Calculated properties

## NaLiU2S5 (space group I4/m)
r2SCAN results
nearest-neighbour Li–S distance: 2.33 Å
nearest-neighbour U–S distance: 2.68 Å
nearest-neighbour Na–S distance: 3.11 Å

## PbCe2H2 (space group No. 139)
r2SCAN results
nearest-neighbour Ce–H distance: 2.37 Å
nearest-neighbour Ce–Pb distance: 3.44 Å

## Sc2H2BrCl3 (space group No. 156)
r²SCAN+rVV10 results
nearest-neighbour Sc–H distance: 2.02 Å
nearest-neighbour Sc–Cl distance: 2.62 Å
nearest-neighbour H–Br distance: 2.73 Å

## IrCaAs (space group No. 109)
r2SCAN results
nearest-neighbour Ir–As distance: 2.37 Å
nearest-neighbour Ca–Ir distance: 3.08 Å

## PbSrSiS4 (space group No. 11)
r²SCAN+rVV10 results
nearest-neighbour Si–S distance: 2.10 Å
nearest-neighbour Sr–S distance: 2.93 Å
nearest-neighbour Pb–S distance: 2.94 Å

## PuFeCsCl6 (space group No. 5)
r²SCAN+U+rVV10 results
nearest-neighbour Fe–Cl distance: 2.46 Å
nearest-neighbour Pu–Cl distance: 2.70 Å
nearest-neighbour Cs–Cl distance: 3.42 Å

## PuCa2TlCl8 (space group No. 10)
r²SCAN+U results
nearest-neighbour Ca–Cl distance: 2.71 Å
nearest-neighbour Pu–Cl distance: 2.71 Å
nearest-neighbour Tl–Cl distance: 3.06 Å

## Bi2AuBa (space group No. 63)
r²SCAN+rVV10 results
nearest-neighbour Au–Bi distance: 2.80 Å
nearest-neighbour Ba–Bi distance: 3.67 Å

## NpS2O8 (space group No. 12)
r2SCAN results
nearest-neighbour S–O distance: 1.46 Å
nearest-neighbour Np–O distance: 2.30 Å

## Tl4Pu3ZrS8 (space group R-3m)
r²SCAN+rVV10 results
nearest-neighbour Zr–S distance: 2.61 Å
nearest-neighbour Pu–S distance: 2.78 Å
nearest-neighbour Tl–S distance: 3.17 Å

## HoNaK2Cl6 (space group No. 14)
r²SCAN+rVV10 results
nearest-neighbour Ho–Cl distance: 2.61 Å
nearest-neighbour Na–Cl distance: 2.72 Å
nearest-neighbour K–Cl distance: 3.10 Å

## Ru4MnGe3 (space group No. 139)
r2SCAN results
nearest-neighbour Ru–Ge distance: 2.55 Å
nearest-neighbour Mn–Ru distance: 2.61 Å

## CoNiAs6 (space group C2/m)
r2SCAN results
nearest-neighbour Co–As distance: 2.33 Å
nearest-neighbour Ni–As distance: 2.36 Å

## InAu6Pd (space group No. 187)
r2SCAN results
shortest Au–Au distance: 2.87 Å
nearest-neighbour Au–In distance: 2.90 Å
nearest-neighbour Pd–Au distance: 2.90 Å

## PbSF (space group No. 64)
r²SCAN+rVV10 results
shortest S–S distance: 2.08 Å
nearest-neighbour Pb–F distance: 2.52 Å

## CdPdLa (space group No. 189)
r2SCAN results
nearest-neighbour Pd–Cd distance: 2.81 Å
nearest-neighbour La–Pd distance: 3.13 Å

## Pt4Pd3Ti (space group No. 139)
r2SCAN results
nearest-neighbour Pd–Pt distance: 2.72 Å
nearest-neighbour Ti–Pt distance: 2.72 Å
shortest Pd–Pd distance: 2.77 Å

## Au3FeO6 (space group No. 12)
r²SCAN+U results
nearest-neighbour Au–O distance: 1.98 Å
nearest-neighbour Fe–O distance: 1.99 Å

## γ-CuBr (space group No. 216)
r2SCAN results
nearest-neighbour Cu–Br distance: 2.45 Å

## InEr3K4O8 (space group No. 166)
r2SCAN results
nearest-neighbour Er–O distance: 2.26 Å
nearest-neighbour In–O distance: 2.26 Å
nearest-neighbour K–O distance: 2.75 Å

## TlNaCsBr3 (space group No. 11)
r²SCAN+rVV10 results
nearest-neighbour Na–Br distance: 2.83 Å
nearest-neighbour Tl–Br distance: 3.31 Å
nearest-neighbour Cs–Br distance: 3.58 Å

## Co6Mn6Hf (space group No. 71)
r2SCAN results
shortest Co–Co distance: 2.40 Å
nearest-neighbour Mn–Co distance: 2.51 Å
nearest-neighbour Hf–Mn distance: 2.84 Å

## C11H8ClN3O (space group No. 2)
r²SCAN+rVV10 results
nearest-neighbour H–N distance: 1.02 Å
nearest-neighbour C–H distance: 1.08 Å
nearest-neighbour C–O distance: 1.23 Å
nearest-neighbour C–N distance: 1.33 Å
shortest C–C distance: 1.39 Å
nearest-neighbour C–Cl distance: 1.74 Å

## Ir9Sc2La (space group No. 166)
r2SCAN results
shortest Ir–Ir distance: 2.60 Å
nearest-neighbour Sc–Ir distance: 2.99 Å
nearest-neighbour La–Ir distance: 3.04 Å

## Mn2ZnO8 (space group No. 147)
r²SCAN+rVV10 results
nearest-neighbour Mn–O distance: 1.56 Å
nearest-neighbour Zn–O distance: 2.03 Å

## PuCrCdO6 (space group No. 163)
r2SCAN results
nearest-neighbour Cr–O distance: 1.95 Å
nearest-neighbour Pu–O distance: 2.02 Å
nearest-neighbour Cd–O distance: 2.30 Å

## K2RbGeF8 (space group No. 10)
r2SCAN results
nearest-neighbour Ge–F distance: 1.80 Å
shortest F–F distance: 1.94 Å
nearest-neighbour K–F distance: 2.59 Å
nearest-neighbour Rb–F distance: 2.93 Å

## RuZn5 (space group Cmmm)
r2SCAN results
nearest-neighbour Ru–Zn distance: 2.64 Å
shortest Zn–Zn distance: 2.64 Å

## NaYSe2O6 (space group No. 33)
r2SCAN results
nearest-neighbour Se–O distance: 1.69 Å
nearest-neighbour Y–O distance: 2.26 Å
nearest-neighbour Na–O distance: 2.39 Å

## Ti6SnBi (space group Pm-3)
r2SCAN results
shortest Ti–Ti distance: 2.60 Å
nearest-neighbour Ti–Sn distance: 2.95 Å
nearest-neighbour Ti–Bi distance: 2.97 Å

## BiAg3S3 (space group No. 161)
r2SCAN results
nearest-neighbour Ag–S distance: 2.46 Å
nearest-neighbour Bi–S distance: 2.59 Å

## GaIn4Ag8 (space group No. 25)
r2SCAN results
nearest-neighbour Ag–Ga distance: 2.55 Å
shortest Ag–Ag distance: 2.85 Å
nearest-neighbour Ag–In distance: 2.86 Å
nearest-neighbour In–Ga distance: 3.15 Å